Calculated properties

vdW-DF-cx run on hexagonal W₆Ge₂P (P-62m, No. 189) (remark: doubtful: it includes the strain energy of another functional's geometry) finished: formation energy = 0.1 eV/atom
r2SCAN meta-GGA run on orthorhombic TaRhB₃ (Cmcm, No. 63) finished: shear modulus = 178 GPa, Young's modulus = 450 GPa, Poisson ratio = 0.26, density = 11.2 g/cm³, hydrostatic bulk modulus = 316 GPa, universal anisotropy index = 0.05
r2SCAN meta-GGA run on rhombohedral K₃CeAc₃O₈ (R-3m, No. 166) finished: hole mass (in the ab plane) = 1.7 m_e, hole mass (along c) = 8.0 m_e
r2SCAN meta-GGA run on tetragonal Sr₂AgIn₈ (P4/mmm, No. 123) finished: formation energy = -0.3 eV/atom
r2SCAN+rVV10 run on monoclinic C₈H₉NO₂ (P2₁/c, No. 14) finished: electrons per atom (filled shells, C 2p) = 2.8, band centre from the valence band top (filled shells, C 2p) = -5.13 eV, electrons per atom (filled shells, H 1s) = 0.6, band centre from the valence band top (filled shells, H 1s) = -6.07 eV, electrons per atom (filled shells, O 2p) = 4.6, band centre from the valence band top (filled shells, O 2p) = -5.31 eV
r2SCAN+rVV10 run on Sr2RhGe (R3m) finished: elastic constant (C11) = 69.7 GPa, elastic constant (C12) = 39.6 GPa, elastic constant (C13) = 9.9 GPa, elastic constant (C33) = 38.4 GPa, elastic constant (C44) = 3.8 GPa, elastic constant (C14) = 1.6 GPa
r2SCAN meta-GGA run on trigonal Y₃Ag₂Au (P-3m1, No. 164) finished: absorption of a small sphere in water (400 to 700 nm) = 33 μm²/μm³, absorption of a small sphere in water (700 to 1350 nm) = 7.0 μm²/μm³
DFT (PBEsol) run on Cu2ZnGeTe4 (I-42m), -0.75% uniaxial strain along [100] finished: lowest optical phonon at the zone centre (negative if imaginary) = 51.08 cm⁻¹
r2SCAN meta-GGA run on orthorhombic Ag₂CdGeS₄ (Pna2₁, No. 33) finished: electron mass (along c) = 0.18 m_e, electron mass (along b) = 0.19 m_e, electron mass (along a) = 0.19 m_e
r2SCAN meta-GGA run on tetragonal Y₂Ni₂Au (P4/mbm, No. 127) finished: elastic constant (C11) = 136 GPa, elastic constant (C12) = 79.2 GPa, elastic constant (C13) = 78.2 GPa, elastic constant (C33) = 139 GPa, elastic constant (C44) = 40.8 GPa, elastic constant (C66) = 36.4 GPa
r2SCAN+rVV10 run on monoclinic AcSbBr₆ (C2/m, No. 12) finished: electron effective mass = 0.44 m_e
r2SCAN+SOC run on antifluorite Mg₂Pb, holes in the valence band (remark: The undoped crystal's own electrons and holes change the coefficient by 10 μV/K or more up to 10²⁰ per cm³ at 300 K, up to 10²⁰ at 600 K and up to 10²⁰ at 900 K, and the second set's often at heavier doping and lower temperature too. Those values, of which some even have their sign reversed, hang on the overlap, and on giving electrons and holes the same relaxation time. r2SCAN can close a real gap. HSE06 gives these bands no gap) finished: highest power factor over relaxation time (300 K) = 2.7 ×10¹⁰ W/(m K² s), highest power factor over relaxation time (600 K) = 11 ×10¹⁰ W/(m K² s), highest power factor over relaxation time (900 K) = 24 ×10¹⁰ W/(m K² s)